DFT results

At the r2SCAN level, Ga4InBa2Ge3 (space group P-4m2, no. 115) shows an abs(CQ) for In of 178 MHz and a frequency of the uppermost In NQR line of 29.7 MHz.
According to r2SCAN, Al2NiZr3N (space group Fd-3m, no. 227) has an abs(CQ) for Ni of 8.51 MHz, a frequency of the uppermost Ni NQR line of 4.26 MHz, a Vzz(Al) of -0.27 ×10²¹ V/m², an EFG asymmetry parameter η at the Al site of 0.00, an abs(CQ) for Al of 0.970 MHz and a frequency of the uppermost Al NQR line of 0.291 MHz.
According to r2SCAN, Bi2Pt4Hf3Sb2 (space group I-42m, no. 121) has an abs(CQ) for Sb of 137 MHz and a frequency of the uppermost Sb NQR line of 41.2 MHz.
At the r2SCAN level, Ga2Au2Se3S (space group C2, no. 5) shows an abs(CQ) for S of 12.7 MHz and a frequency of the uppermost S NQR line of 6.39 MHz.
At the r2SCAN+U level, TaEu2CeO6 (space group P2_1/c, no. 14) shows an abs(CQ) for Ta of 417 MHz and a frequency of the uppermost Ta NQR line of 80.0 MHz.
At the r2SCAN level, OsScSrO6 (space group P312, no. 149) shows an abs(CQ) for Sc of 10.7 MHz, a frequency of the uppermost Sc NQR line of 2.08 MHz, a Vzz(O) of -5.39 ×10²¹ V/m², an EFG asymmetry parameter η at the O site of 0.56, an abs(CQ) for O of 3.34 MHz and a frequency of the uppermost O NQR line of 0.950 MHz.
According to r2SCAN, Hf2MoNi (space group P4/mmm) has an abs(CQ) for Mo of 3.86 MHz, a frequency of the uppermost Mo NQR line of 1.16 MHz, a Vzz(Ni) of -3.06 ×10²¹ V/m², an EFG asymmetry parameter η at the Ni site of 0.00, an abs(CQ) for Ni of 12.0 MHz and a frequency of the uppermost Ni NQR line of 5.99 MHz.
At the r2SCAN+rVV10 level, Cs2MgU2Te6 (space group C2/m) shows an abs(CQ) for Mg of 1.07 MHz and a frequency of the uppermost Mg NQR line of 0.298 MHz.
According to r2SCAN, RhCoBaAs2 (space group I-4m2, no. 119) has an abs(CQ) for As of 3.15 MHz and a frequency of the uppermost As NQR line of 1.58 MHz.
According to r2SCAN, Zn2NiCa2 (space group Ibam, no. 72) has an abs(CQ) for Ni of 13.2 MHz, a frequency of the uppermost Ni NQR line of 6.61 MHz, a Vzz(Zn) of 6.56 ×10²¹ V/m², an EFG asymmetry parameter η at the Zn site of 0.70, an abs(CQ) for Zn of 19.4 MHz and a frequency of the uppermost Zn NQR line of 5.38 MHz.
According to r2SCAN+rVV10, ZnBaCl4 (space group Pnna, no. 52) has an abs(CQ) for Zn of 4.75 MHz and a frequency of the uppermost Zn NQR line of 1.41 MHz.
According to r2SCAN, IrCo2Zr2 (space group Immm, no. 71) has an abs(CQ) for Co of 23.6 MHz and a frequency of the uppermost Co NQR line of 5.00 MHz.